{"formula": "Cr11K3S18", "sg": "C2/m, No. 12", "xc": "DFT-r2SCAN", "vibrational entropy at 50 K [J/(mol K)]": 51, "vibrational entropy at 100 K [J/(mol K)]": 205, "vibrational entropy at 200 K [J/(mol K)]": 547, "vibrational entropy at 298 K [J/(mol K)]": 816, "vibrational entropy at 600 K [J/(mol K)]": 1338, "vibrational entropy at 1000 K [J/(mol K)]": 1738}